Ni4B2S6O25 (P-3) | r2SCAN+U | electron density of states mass: 24 m_e | effective density of conduction states at 300 K: 3e+21 per cm³ | distance to the next conduction band of its spin: 0.00 eV | distance to the conduction bottom of the other spin: 2.07 eV | hole mass: 12 m_e | hole density of states mass: 9.8 m_e
PbUO4 (lead uranate) (Pbcm) | hybrid DFT (HSE06) | calculated band gap: 3.14 eV